| Formula | Symmetry | Case | Functional | Remark | Magnetization M [Bohr magnetons per atom] |
|---|---|---|---|---|---|
| Co2O11Se2V2 | P21/m | - | r2SCAN+U | - | 0.00 |
| SrVTeO6 | P312 | - | DFT (r2SCAN) | - | 0.00 |
| YbRhF6 (ytterbium rhodium fluoride) | Fm-3m | - | DFT (r2SCAN) | - | 0.12 |
| ClMnS2Sb | Pnma | - | r2SCAN+rVV10 | - | 0.00 |
| TlTaSe3 (thallium tantalum selenide) | Pnma | - | r2SCAN+rVV10 | - | 0.00 |
| CsCl-type AuTi | - | at 7.5 GPa | LDA (VWN) | doubtful | 0.00 |
| BaS8 (barium sulfide) | P2/c | - | DFT (r2SCAN) | - | 0.00 |
| FeGeH6O6 | P1 | - | B3LYP | - | 0.14 |
| Rb4Mn3F10 | I4/mmm | - | r2SCAN+U | - | 0.00 |
| Ti9W2O24 (titanium tungsten oxide) | C2 | - | r2SCAN+rVV10 | - | 0.00 |
| AsBaFZn | P4/nmm | - | DFT (r2SCAN) | - | 0.00 |
| Co-Ag compound Co7Ag | Fm-3m | on the lattice of Co7Cu | LDA (VWN) | - | 1.38 |